Simulation summary

Formula	Symmetry	System	Functional	Remark	Result
FeGa₁₀La₂	I4/mmm	-	r2SCAN meta-GGA	-	largest atomic moment 2.33 μB; magnetisation 0.00 T; size of the spin polarisation at Fermi level 0.00 %; lead of parallel spins over the best other order -28 meV per magnetic atom
AlVW₄	C2/m	-	r2SCAN meta-GGA	-	plasma frequency 3.84 eV; rms Fermi velocity 4.56 ×10⁵ m/s; resistivity times mean free path 15.9 ×10⁻¹⁶ Ω m²; lowest plasma frequency 3.36 eV; highest plasma frequency 4.25 eV; resistivity times mean free path along best axis 13.2 ×10⁻¹⁶ Ω m²
P42/mnm TiO2(110) on P63mc CdS(11-20)	-	-	r2SCAN+rVV10 with HSE06 band edges	-	valence offset (film less substrate) -1.94 eV; conduction offset (film less substrate) -0.760 eV
BaLu₂O₄	Pnma	T/K = 300	r2SCAN meta-GGA	-	median free path (heat carriers) 41 nm; median speed (heat carriers) 2.5 km/s; median lifetime (heat carriers) 15 ps
Mo4Al	I4/m	-	PET-OMat-S (machine-learned potential)	-	bulk modulus 216 GPa
AlCr₃Mn₂S₈	R3̄m	-	r2SCAN and HSE06	-	strongest infrared line 324 cm-1; strongest infrared line's intensity 1159 km/mol; total infrared intensity 4705 km/mol; highest polar longitudinal frequency 409 cm-1
BCu₂InSe₄	I4̄	Se-site Br (Br(Se)), site fraction 1/20	HSE06 hybrid DFT	doubtful: a hybrid seldom loses a moment, so this one has probably kept a false state from its start	calculated widest gap near the Fermi level 1.613 eV; calculated gap between filled and empty levels 0.000 eV; net spin moment of the cell 0.000 μB; largest spin moment on one atom 0.000 μB
MgTe	R-3m	at 300 K	r2SCAN+rVV10	-	lattice thermal conductivity 6.5 W/(m K); isotopically pure lattice thermal conductivity 6.7 W/(m K); lattice thermal conductivity in 100 nm grains 3.6 W/(m K); lattice thermal diffusivity 5.5 mm²/s; isochoric heat capacity 1.18 MJ/(m³ K); heat capacity weighted anharmonic linewidth percent of frequency 1.5
CuZnGaSe3	Cm	Zn vacancy, in the growth that favours it most	r2SCAN with HSE06 band edges	further charges may be stable	formation energy with Fermi level at valence band top (charge -1) 0.91 eV; formation energy with Fermi level at valence band top (charge -2) 1.54 eV
Mg₈Pt	I4/mmm	-	r2SCAN meta-GGA	-	resistivity times mean free path along worst axis 15.1 ×10⁻¹⁶ Ω m²
Fe2Al5Ge3	P3m1	-	r2SCAN meta-GGA	-	volume 16.8 Å³/atom
Al₅As₃Se₃	Pmm2	-	r2SCAN meta-GGA	-	density 3.75 g/cm³; energy above competing phases 6 meV/atom; cohesive energy 3.90 eV/atom
rhombohedral InSe(0001) on an AlInAs₂(100) [zincblende (110)] substrate	-	-	r2SCAN+rVV10 with HSE06 band edges	-	valence offset (film less substrate) -0.40 eV; conduction offset (film less substrate) -0.67 eV
dimanganese nitride (Mn₂N)	Cmcm	-	r2SCAN meta-GGA	-	electrons per atom (filled shells, Mn 3d) 5.4; band centre from the Fermi level (filled shells, Mn 3d) -3.35 eV; electrons per atom (filled shells, N 2p) 4.4; band centre from the Fermi level (filled shells, N 2p) -4.85 eV
Mo₅W₄	I4/mmm	(110) surface	the study of adsorption in HSE06 (starting from r2SCAN's structures)	-	adsorption energy of O by HSE06 -1.76 eV; adsorption energy of N by HSE06 -2.12 eV; adsorption energy of N less that of O by HSE06 -0.364 eV
Ca₄S₈Y₃	C2/m	-	r2SCAN meta-GGA	-	colour CIELAB (L*) 44; colour CIELAB (a*) -2; colour CIELAB (b*) -7; colour CIELAB (C*) 7
F₆Mg₂Zn	Pnnm	-	r2SCAN+SOC	-	r2SCAN gap with the coupling 6.14 eV
Al₅As₂Sb₃	Cm	-	OFR2	doubtful	electron effective mass 0.40 m_e
beta-gallium oxide	C2/m	Ga-site Ta (Ta(Ga)), 4i site at (0.34, 0, 0.19)	DD-RSH-CAM	further charges may be stable	emission width at 300 K (hole capture at charge +1) 0.74 eV
HfMgSc	P4/nmm	-	r2SCAN meta-GGA	-	states at the Fermi level per eV per atom of its element (Sc 3d) 0.79; states at the Fermi level per eV per atom of its element (Hf 5d) 0.81
Mo₄Pd₄Ti₃V	I4mm	-	r2SCAN meta-GGA	-	lattice constant a 4.457 Å; lattice constant c 18.42 Å; density 9.115 g/cm³; mean distance to the nearest neighbour 2.621 Å
Ag₃Cl₈HgNa₃	R3̄m	-	r2SCAN meta-GGA	-	nearest neighbours (Hg–Cl) 2.69 Å; nearest neighbours (Ag–Cl) 2.77 Å; nearest neighbours (Na–Cl) 2.79 Å
GaSc₆Te₂	P6̄2m	-	r2SCAN meta-GGA	-	shear modulus 46.9 GPa; Young's modulus 116 GPa; Poisson ratio 0.24; density 4.87 g/cm³; hydrostatic bulk modulus 73.6 GPa; universal anisotropy index 0.10
AlCuPt₂	Pmmm	-	HSE06 hybrid DFT	-	volume 13.8 Å³/atom